{"compound": "CsRb2CaCl5", "space_group": "Immm", "method": "r2SCAN+rVV10", "volume of the conventional unit cell [Å³]": 614.9, "number of atoms in the cell": 18}
{"compound": "NaLiMgZrSe4", "space_group": "P2/m", "method": "Hartree-Fock", "cell volume (Z = 1) [Å³]": 188.8}
{"compound": "CuAl", "space_group": "Pm-3m", "method": "PBEsol", "cell volume V [Å³]": 26.03, "number of formula units Z": 1}
{"compound": "LiCa2GdS4", "space_group": "I4/mmm", "method": "r²SCAN", "unit cell volume [Å³]": 355.5, "number of formula units Z": 2}